Simulation summary

Q: What does HSE06 give for Cs2PuCl4F2 [C2/m]?
A: The theoretical VBM–CBM gap is 3.15 eV.